Simulation summary

According to PET-OMat-S (machine-learned potential), BaSrSnGe [Amm2] has a unit-cell volume of 281.4 Å³ and a number of formula units Z of 2.
According to r²SCAN+rVV10, Zr2SiTe2 [R-3m] has a cell volume (hexagonal axes, 15 atoms) of 383.7 Å³ and a volume per atom of 25.58 Å³.